First-principles data

MgO in Fm-3m, No. 225, v_Mg defect | HSE (remark: another spin is within 0.1 eV) | total spin moment for q = +2 4 μ_B
Nb2O2(Se2O5)(SeO3)2 in Pc, No. 7 | r²SCAN | static dielectric constant ε0 15
Ir2GeAs in Pmc2_1, No. 26 | r²SCAN | elastic stiffness constant C11 299 GPa | elastic stiffness constant C12 141 GPa | elastic stiffness constant C13 123 GPa | elastic stiffness constant C22 276 GPa | elastic stiffness constant C23 133 GPa | elastic stiffness constant C33 373 GPa
CsRbGeBr4 in I4mm, -1% biaxial strain in the (110) plane | GGA-PBEsol | average volume per atom 36 Å3/atom
TiMo2Ir in F-43m, No. 216 | MACE-MPA-0 (machine-learned potential) | lowest optical phonon frequency at Γ (imaginary shown as negative) 117.7 cm-1
AgCrSnSe4 in Imma, No. 74, T/K = 600 | r²SCAN | lattice thermal conductivity along the a axis 1.4 W/mK | lattice thermal conductivity along [010] 1.5 W/mK | lattice part of the thermal conductivity along c 1.4 W/mK
LiY2AlB8(1 0 0) slab in Amm2, No. 38 | GGA-PBEsol | surface energy σ 2.3 J/m²
In0.125Al0.3125Ga0.5625P/AlAs interface on a (001) GaAs substrate | HSE06 + spin-orbit coupling | conduction band offset Ec(AlAs) − Ec(In0.125Al0.3125Ga0.5625P) 0.0420 eV | valence band offset Ev(In0.125Al0.3125Ga0.5625P) − Ev(AlAs) 0.0631 eV | calculated band gap of In0.125Al0.3125Ga0.5625P 1.87 eV | calculated band gap of AlAs 1.97 eV
BeGeB2N4 in I-42m, No. 121 | DD-RSH-CAM with spin-orbit coupling | calculated Eg^dir − Eg (DD-RSH-CAM) 0.22 eV
Zr2NiS4(0 1 0) slab in Cm, No. 8, thickness t = 9.1 Å | SG4 | surface ionization potential (IP) 4.6 eV
Ti4CuGaN2 in P-6m2 | r²SCAN | absorption cross section per particle volume (C_abs/V) for a small sphere immersed in water, 400 to 700 nm 14 μm²/μm³ | absorption cross section per particle volume (C_abs/V) for a small sphere immersed in water, 700 to 1350 nm 5.4 μm²/μm³
HfCuP in P-6m2, No. 187 | MACE-MPA-0 (machine-learned potential) | E_form -0.7 eV atom⁻¹